When orthorhombic O1 Ti2 Zr1 (No. 65) is calculated with r²SCAN, the net magnetic moment is 0.00 μB/formula unit.
We ran r²SCAN+rVV10 on tetragonal Co1 K1 O2 (No. 129) and found that its net magnetic moment is 0.00 μB/formula unit.
We ran r²SCAN+D4 on triclinic Cl7 Ga3 H6 N2 (No. 1) and found that its net magnetic moment is 0.00 μB/formula unit.
We ran r²SCAN on monoclinic B8 Co1 V1 (No. 14) and found that its net magnetic moment is 0.94 μB/formula unit.
When tetragonal Co1 In1 Sc2 (No. 123) is calculated with r²SCAN, the net magnetic moment is 0.98 μB/formula unit.
When orthorhombic Bi1 Cd1 Cl1 S2 (No. 62) is calculated with r²SCAN+D3, the net magnetic moment is 0.00 μB/formula unit.
We ran r²SCAN on triclinic F5 Hf1 K1 (No. 2) and found that its net magnetic moment is 0.00 μB/formula unit.
We ran B1WC on ilmenite-type TiNiO3 (remark: not the ground state) and found that its net magnetic moment is 2.0 μB/formula unit.
When monoclinic C5 Ca4 Fe2 Ni1 (No. 12) is calculated with PBE, the net magnetic moment is 0.00 μB/formula unit.
When orthorhombic Fe1 Ni1 Pd1 Pt1 (No. 47) is calculated with r²SCAN, the net magnetic moment is 5.04 μB/formula unit.
When tetragonal Ag1 Hf2 Nb5 (No. 123) is calculated with r²SCAN, the net magnetic moment is 0.00 μB/formula unit.
When rhombohedral Mg1 Ni1 O8 Pt3 (No. 166) is calculated with r²SCAN+U, the net magnetic moment is 0.00 μB/formula unit.
When tetragonal B2 O8 P1 V1 (No. 81) is calculated with r²SCAN, the net magnetic moment is 0.00 μB/formula unit.
When KSrLa3Te10 (I4mm) is calculated with rev-vdW-DF2, the net magnetic moment is 0.00 μB/formula unit.
We ran HSE06 on orthorhombic Bi1 O3 Rb1 (No. 63) and found that its net magnetic moment is 0.00 μB/formula unit.
When tetragonal Ag2 B1 In1 Se4 (No. 82) is calculated with r²SCAN+rVV10, the net magnetic moment is 0.00 μB/formula unit.
When tetragonal Bi2 Cl1 O4 Yb1 (No. 123) is calculated with r²SCAN, the net magnetic moment is 0.00 μB/formula unit.
We ran r²SCAN on wurtzite BeS and found that its net magnetic moment is 0.00 μB/formula unit.
When Fe2Br5F (C2/c) is calculated with r²SCAN+U+rVV10, the net magnetic moment is 0.00 μB/formula unit.
When La2CrNiO6 (R-3) is calculated with TASK (remark: another spin order may be lower), the net magnetic moment is 4.00 μB/formula unit.
When tetragonal Fe1 Mn2 Ni3 (No. 123) is calculated with HSE06 (remark: another spin order may be lower), the net magnetic moment is 12.31 μB/formula unit.
When tetragonal Gd2 In10 Ni1 (No. 139) is calculated with PBE+U (remark: another spin order may be lower), the net magnetic moment is 14.79 μB/formula unit.
We ran r²SCAN+rVV10 on orthorhombic As1 Cu1 Hg2 Se4 (No. 36) and found that its net magnetic moment is 0.00 μB/formula unit.
We ran r²SCAN+U on triclinic Ni8 O9 (No. 2) (remark: the magnetic order is undecided) and found that its net magnetic moment is 6.00 μB/formula unit.